Simulation summary

HSE06 (on a learned potential's structures, which DFT didn't relax again where its forces were small, with any size correction from that potential's own relaxations, and in HSE06's lattice) run on K2Ge2O5 (#15), ion: H, by: interstitial, directions: 3 (remark: here with no correction for the supercell's size) finished: HSE06 hydrogen interstitial migration energy for three-dimensional diffusion = 0.53 eV